Simulation summary

- hexagonal Ca2AgCuAs2 in No. 187: DFT (PBEsol) unit-cell volume 123.4 Å³, number of atoms in the cell 6, volume per atom 20.56 Å³
- orthorhombic K$_{2}$PtTe$_{2}$ in Immm, No. 71: r2SCAN+rVV10 unit cell volume (Z = 2) 317.9 Å³, volume per atom 31.79 Å³
- monoclinic Nd2ZnIrO6 in No. 14: r2SCAN meta-GGA cell volume (20 atoms) 245.4 Å³
- GaAlO3 in R3m: DFT (PBE) conventional cell volume (hexagonal axes) 148.4 Å³, number of atoms in the cell 15, volume per atom 9.891 Å³
- trigonal BeCdHgSe$_{3}$ in P3m1, No. 156: r2SCAN meta-GGA unit cell volume (6 atoms) 149.6 Å³, volume per atom 24.94 Å³
- cubic TiAl$_{3}$N$_{4}$ in Pm$\bar{3}$m, No. 221: PET-OMat-S (machine-learned potential) unit cell volume 70.64 Å³, number of formula units Z 1
- cubic NiRhGa$_{2}$ in Fm$\bar{3}$m, No. 225: r2SCAN meta-GGA cell volume V 206.1 Å³, number of atoms in the cell 16, volume per atom 12.88 Å³
- tetragonal HfO$_{2}$ in P4/nbm, No. 125: r2SCAN meta-GGA unit-cell volume 131.7 Å³, number of formula units Z 4, volume per atom 10.97 Å³
- Ge3As4 in P-43m: DFT (PBEsol) cell volume V 159.0 Å³, number of formula units Z 1
- AlOCl in Pmmn: PBE+D3(BJ) conventional cell volume (6 atoms) 89.58 Å³, volume per atom 14.93 Å³
- Cu4Ni in C2/m: r2SCAN meta-GGA volume of the conventional unit cell (Z = 2) 111.8 Å³, volume per atom 11.18 Å³
- cubic Fr$_{2}$PdH$_{6}$ in Fm$\bar{3}$m, No. 225: PET-MAD-S 1.6 (machine-learned potential) unit cell volume 849.1 Å³, number of atoms in the cell 36
- orthorhombic TiCu$_{6}$Al in Pmm2, No. 25: DFT (PBEsol) unit cell volume 97.69 Å³, number of formula units Z 1
- cubic GeHf$_{5}$N$_{8}$ in F$\bar{4}$3m, No. 216: PET-OMAD-S (machine-learned potential) conventional cell volume 699.7 Å³, number of atoms in the cell 56, volume per atom 12.49 Å³
- tetragonal NbMo$_{2}$Al in P4$_{2}$/mmc, No. 131: DFT (PBEsol) conventional cell volume 124.5 Å³, number of atoms in the cell 8, volume per atom 15.56 Å³
- monoclinic ordered Zr$_{0.5}$Ti$_{0.5}$Se$_{3}$ in Pm, No. 6: HSE06+D3(BJ) cell volume V 170.0 Å³, number of atoms in the cell 8, volume per atom 21.25 Å³